Simulation summary

| Crystal | Symmetry | Theory | Seebeck coefficient calculated with AMSET at 900 K and an electron concentration of 10¹⁹ cm⁻³ [uV/K] | Inverse electron lifetime due to polar phonons in the impurity-free crystal at 900 K [per ps] | Ratio of POP to total scattering rate for electrons in the pristine crystal at T = 900 K [%] |
|---|---|---|---|---|---|
| triclinic TlSeS2 | P1 | AMSET without the carriers' screening of phonons (r2SCAN's bands fitted to HSE06's, with spin-orbit coupling) | -415 | 417.1 | 84 |
| zinc-blende CdTe | F-43m | AMSET without the carriers' screening of phonons (r2SCAN's bands fitted to HSE06's, with spin-orbit coupling) | -168 | 89.5 | 94 |